Within r2SCAN+rVV10, Fm3̄m MgO(100) on I4mm Pb₂ZrTiO₆(110) [perovskite (100)] is found to have an interfacial work of separation of 2.03 J m⁻², a shortest distance across the interface of 2.10 Å and an interfacial dipole energy of -0.308 eV.
Within r2SCAN+rVV10, Pnnm CuSe₂(010) on F4̄3m InP(110) (remark: this method failed a lab check: work of separation) is found to have an interfacial work of separation of 0.52 J m⁻².
Imma Zn₂SnO₄(001) [spinel (100)] on I4̄2d CuInSe₂(101) was studied in r2SCAN+rVV10, where its interfacial work of separation equals 0.745 J m⁻², its shortest distance across the interface equals 1.95 Å and its interfacial dipole energy equals -0.369 eV.
Fe(110) on La2SiO5(−101) (X1 oxyorthosilicate structure) was studied in r2SCAN+rVV10 (remark: this method failed a lab check: a work of adhesion's change between two substrates), where its interfacial work of separation equals 1.29 J m⁻², its work of adhesion W_ad (at most 2γ_metal) equals 1.29 J m⁻² and its θ_c equals 123 °.
P6₄22 TaSi₂(0001) on P6₃/mcm Ti₅Si₃(0001) was studied in r2SCAN+rVV10, where its interfacial work of separation equals 3.86 J m⁻², its shortest distance across the interface equals 2.46 Å and its contact potential difference equals 1.46 eV.
Within r2SCAN+rVV10, P4/mmm FePd(100) on Pnnm PtO₂(100) (remark: this method failed a lab check: work of separation) is found to have an interfacial work of separation of 3.77 J m⁻².
Within r2SCAN+rVV10, Pbam Bi₂Al₄O₉(001) on P4mm BaTiO₃(100), fit 4 is found to have an interfacial work of separation of 0.974 J m⁻², a shortest distance across the interface of 1.99 Å and an interfacial dipole energy of -0.840 eV.
Fm-3m PbS(100) on P63/mmc SrIn2P2(0001), fit 3 was studied in r2SCAN+rVV10, where its interfacial work of separation equals 0.905 J m⁻², its shortest distance across the interface equals 2.48 Å and its interfacial dipole energy equals -0.378 eV.
Within r2SCAN+rVV10, Im3̄m Mo(111) on P6₃/mmc BN(0001) (remark: this method failed a lab check: work of separation) is found to have an interfacial work of separation of 0.445 J m⁻².
Within r2SCAN+rVV10, Pnna GeAsSe(001) on P21/c TaON(100) is found to have an interfacial work of separation of 0.30 J m⁻², a shortest distance across the interface of 3.04 Å and an interfacial dipole energy of -0.47 eV.
Within r2SCAN+rVV10, Pn-3m Cu2O(110) on P63/mmc BN(0001) is found to have an interfacial work of separation of 0.649 J m⁻² and a shortest distance across the interface of 2.09 Å.
P6₃mc CdSe(0001)B on F4̄3m GaSb(111)A was studied in r2SCAN+rVV10, where its interfacial work of separation equals 1.23 J m⁻², its shortest distance across the interface equals 2.52 Å and its interfacial dipole energy equals -0.124 eV.
I4/mmm Sr4As2O(101) on P42/mnm MgF2(100) was studied in r2SCAN+rVV10, where its interfacial work of separation equals 0.748 J m⁻², its shortest distance across the interface equals 2.40 Å and its interfacial dipole energy equals -1.86 eV.
P4₁2₁2 SiO₂(101) on Fm3̄m CaF₂(111) was studied in r2SCAN+rVV10, where its interfacial work of separation equals 1.89 J m⁻², its shortest distance across the interface equals 1.60 Å and its interfacial dipole energy equals 2.60 eV.
P4₂/mnm MgSb₂O₆(001) on P2₁3 RuSi(100), fit 2 was studied in r2SCAN+rVV10, where its interfacial work of separation equals 3.45 J m⁻², its shortest distance across the interface equals 1.72 Å and its interfacial dipole energy equals 0.171 eV.
Pa3̄ RuTe₂(100) on P6₃mc BeO(112̄0) was studied in r2SCAN+rVV10, where its interfacial work of separation equals 0.39 J m⁻², its shortest distance across the interface equals 2.90 Å and its interfacial dipole energy equals -0.06 eV.
Within r2SCAN+rVV10, I4₁/amd Sn(100) on Pm3̄m CoAl(110) is found to have an interfacial work of separation of 2.11 J m⁻², a shortest distance across the interface of 2.61 Å and a contact potential difference of -0.921 eV.
Within r2SCAN+rVV10, Pnma SrCaSn(100) on Cmcm TlI(010) is found to have an interfacial work of separation of 0.80 J m⁻², a shortest distance across the interface of 3.06 Å and an interfacial dipole energy of -1.47 eV.
Pm3̄m CsPbBr₃(100) on Pnma YF₃(010) was studied in r2SCAN+rVV10, where its interfacial work of separation equals 0.29 J m⁻², its shortest distance across the interface equals 2.52 Å and its interfacial dipole energy equals -0.45 eV.
Fm-3m Al(110) on Aem2 Bi2TeO5(100), fit 2 was studied in r2SCAN+rVV10 (remark: this method failed a lab check: work of separation), where its interfacial work of separation equals 1.07 J m⁻².
Within r2SCAN+rVV10, Fm3̄m Ba₂MgWO₆(110) on P4₂/mnm SnO₂(100) is found to have an interfacial work of separation of 1.21 J m⁻², a shortest distance across the interface of 2.03 Å and an interfacial dipole energy of -2.17 eV.
P42/mnm IrO2(110) on C2/m Lu2Si2O7(010), fit 2 was studied in r2SCAN+rVV10 (remark: this method failed a lab check: work of separation), where its interfacial work of separation equals 1.20 J m⁻².
P4̄m2 AlGaAs₂(100) [zincblende (110)] on I4/mmm La₂O₂Te(101) was studied in r2SCAN+rVV10, where its interfacial work of separation equals 0.38 J m⁻², its shortest distance across the interface equals 3.13 Å and its interfacial dipole energy equals 1.21 eV.
Pmc2₁ ScAlN₂(100) [wurtzite (11-20)] on P3̄m1 CaMg₂Bi₂(101̄1) was studied in r2SCAN+rVV10, where its interfacial work of separation equals 1.05 J m⁻², its shortest distance across the interface equals 2.05 Å and its interfacial dipole energy equals -0.92 eV.